Formula  Space group  Theory  Result
P2S7  P21/c  r²SCAN+rVV10  mean on site force constant (P) 374 N/m; mean on site force constant (S) 169 N/m
MgV4S8  F-43m  r²SCAN  mean on site force constant (Mg) 136 N/m; mean on site force constant (V) 181 N/m; mean on site force constant (S) 144 N/m